Q: What does r²SCAN+rVV10 give for NbWSeTe₃ [P3m1, #156]?
A: The volume of the unit cell (Z = 1) is 151.6 Å³.

Q: What does DFT-r2SCAN give for the titanium rhodium boride Ti₂Rh₆B [Fm-3m, #225]?
A: The unit-cell volume is 481.0 Å³ and the number of atoms in the cell is 36.

Q: What does SevenNet-0 (machine-learned potential) give for the cesium magnesium silver sulfide CsMgAgS₂ [Cmme, #67]?
A: The unit cell volume (20 atoms) is 571.4 Å³.

Task: estimate the DFT-PBEsol result for the calcium zinc oxide CaZn₂O₃ [P3m1, #156].
Answer: cell volume (Z = 2) 162.4 Å³

Q: What does PET-MAD-S 1.6 (machine-learned potential) give for orthorhombic platinum silicide [Pnma, #62]?
A: The unit cell volume is 121.3 Å³ and the number of atoms in the cell is 8.

Task: estimate the MACE-MPA-0 (machine-learned potential) result for the sodium rhodium sulfide NaRhS₂ [P-3m1, #164].
Answer: unit-cell volume 74.42 Å³, number of atoms in the cell 4 and volume per atom 18.61 Å³

Q: What does DFT-r2SCAN give for Mn3Pd5 [Cmmm]?
A: The volume of the conventional unit cell (16 atoms) is 237.9 Å³.

Q: What does DFT (LDA) give for the yttrium titanium indium carbide YTi₂InC [P4/mmm, #123]?
A: The volume of the conventional unit cell (5 atoms) is 84.79 Å³.

Task: estimate the PET-OMat-S (machine-learned potential) result for the cobalt palladium germanide CoPd₃Ge₂ [Amm2, #38].
Answer: unit cell volume (Z = 2) 181.8 Å³

Task: estimate the HSE06+D3(BJ) result for SiGe₃S₆Se₂ [P1, #1].
Answer: cell volume V 301.8 Å³ and number of formula units Z 1

Task: estimate the DFT (LDA) result for intermetallic ZrAuIn [F-43m, #216].
Answer: volume of the conventional unit cell 257.9 Å³ and number of formula units Z 4

Q: What does DFT-PBEsol give for LiH₃N₃C₃O₃Cl [R3m, #160]?
A: The unit cell volume (hexagonal axes, 42 atoms) is 499.2 Å³.

Task: estimate the DFT-r2SCAN result for vanadium monosulfide [Pnma, #62].
Answer: cell volume V 108.0 Å³, number of atoms in the cell 8 and volume per atom 13.50 Å³

Q: What does DFT-r2SCAN give for intermetallic YCu₂Ga₂ [I4/mmm, #139]?
A: The volume of the conventional unit cell is 168.1 Å³ and the number of atoms in the cell is 10.

Task: estimate the DFT-r2SCAN result for Mg8Ni [I4/mmm].
Answer: volume of the unit cell 363.8 Å³ and number of formula units Z 2

Task: estimate the DFT-PBEsol result for In₆Ga₃BP₄As₆ [C2, #5] (remark: doubtful: it relaxed to a cell whose proportions differ from the given one's by over 8%).
Answer: unit cell volume 946.2 Å³ and number of atoms in the cell 40

Task: estimate the HSE06+D3 result for HfClI₃ [P6₃mc, #186] (remark: doubtful: two programs disagree under rev-vdW-DF2).
Answer: cell volume V 492.8 Å³ and number of formula units Z 2

Q: What does revPBE+D3 give for B1 silver bromide?
A: The cell volume is 186.4 Å³ and the number of formula units Z is 4.

Task: estimate the DFT-r2SCAN result for intermetallic Ni₅Pt₇ [C2/m, #12].
Answer: volume of the conventional unit cell (24 atoms) 327.1 Å³ and volume per atom 13.63 Å³

Task: estimate the PET-OMAD-S (machine-learned potential) result for intermetallic Ti₂Rh [C2/m, #12].
Answer: conventional cell volume 180.7 Å³, number of atoms in the cell 12 and volume per atom 15.06 Å³

Q: What does r²SCAN+U give for the neodymium manganese oxide Nd₅Mn₂O₁₂ [C2/m, #12]?
A: The unit cell volume (38 atoms) is 535.4 Å³.

Task: estimate the MACE-MPA-0 (machine-learned potential) result for LaNi2Si2 [I4/mmm].
Answer: unit-cell volume 165.1 Å³ and number of formula units Z 2

Task: estimate the DFT-PBE result for BN [F-43m].
Answer: volume of the unit cell (8 atoms) 47.66 Å³

Task: estimate the DFT-HSE06 result for Ta₂Re₂S₆TeSe [Cm, #8].
Answer: unit-cell volume 553.0 Å³, number of formula units Z 2 and volume per atom 23.04 Å³